At the PET-OMat-S (machine-learned potential) level, NbZrSiGe (space group Pmm2) shows a cell volume of 141.9 Å³ and a number of atoms in the cell of 8. According to PET-OMat-S (machine-learned potential), Cu2NiAlTe4 (space group I-42m) has a unit cell volume of 418.2 Å³ and a number of formula units Z of 2. According to rVV10, 3R-NbS₂ (space group R3m) has a volume of the conventional unit cell (hexagonal axes, 9 atoms) of 180.2 Å³ and a volume per atom of 20.02 Å³. At the r2SCAN level, Al₈CO₄N₄ (space group P3) shows a cell volume of 189.0 Å³, a number of formula units Z of 1 and a volume per atom of 11.12 Å³. At the MACE-MPA-0 (machine-learned potential) level, Al₂V₃N (space group P4₁32) shows a unit-cell volume (24 atoms) of 293.7 Å³. At the PBEsol level, Ga₂In₄NSb₅ (space group P3m1) shows a conventional cell volume of 350.4 Å³ and a number of formula units Z of 1. According to PBEsol, InSbO₄ (space group Cmcm) has a unit cell volume (Z = 4) of 347.9 Å³. At the optB88-vdW level, chalcopyrite CuGaTe2 (space group I-42d) shows a volume of the unit cell (Z = 4) of 463.2 Å³. According to PBE+D3(BJ), WMoS3Te (space group P3m1) has a volume of the conventional unit cell (6 atoms) of 112.6 Å³ and a volume per atom of 18.76 Å³. According to r2SCAN+rVV10, CaSr₈Ba₄ (space group R3̄m) has a unit cell volume (hexagonal axes) of 2180 Å³ and a number of atoms in the cell of 39. According to r2SCAN, Ta₃Hf₃C₄ (space group P3m1) has a unit cell volume (10 atoms) of 141.9 Å³ and a volume per atom of 14.19 Å³. According to PET-MAD-S 1.6+D3(BJ) (machine-learned potential), NaBaZrBiO6 (space group F-43m) has a unit cell volume (Z = 4) of 574.6 Å³. According to r2SCAN, La2Rh2Sn (space group P4/mbm) has a unit cell volume (10 atoms) of 232.6 Å³. At the r2SCAN level, Ga₂Mg₄N (space group I4₁/amd) shows a unit cell volume of 451.4 Å³, a number of formula units Z of 4 and a volume per atom of 16.12 Å³. At the r2SCAN level, In₂Pd₄La (space group I4/mmm) shows a unit-cell volume of 269.7 Å³ and a number of atoms in the cell of 14. According to rev-vdW-DF2, TiZr₂HfS₈ (space group P3m1) has a volume of the conventional unit cell of 257.1 Å³ and a number of atoms in the cell of 12. At the r2SCAN level, In4HgSeTe2 (space group P2/m) shows a unit cell volume (8 atoms) of 226.9 Å³ and a volume per atom of 28.36 Å³. At the PBEsol level, cubic CsPbBr3 (space group Pm-3m) shows a unit cell volume (5 atoms) of 202.1 Å³. At the LDA level, BiScS₂ (space group C2/c) shows a unit-cell volume of 372.6 Å³ and a number of formula units Z of 4. At the HSE06 level, NbTaLi₂O₆ (space group Imm2) shows a volume of the conventional unit cell of 246.3 Å³, a number of formula units Z of 2 and a volume per atom of 12.31 Å³. At the r2SCAN level, SnInAu (space group P4₂/mmc) shows a cell volume of 146.5 Å³ and a number of atoms in the cell of 6. According to HSE06, NbSrNO₂ (space group Ima2) has a unit cell volume (Z = 4) of 266.8 Å³. According to r2SCAN, Pb₃Au₄ (space group Cmcm) has a cell volume (28 atoms) of 659.4 Å³. At the optPBE-vdW level, Ag₂NiIr₂ (space group R3̄m) shows a unit cell volume (hexagonal axes) of 228.1 Å³ and a number of atoms in the cell of 15.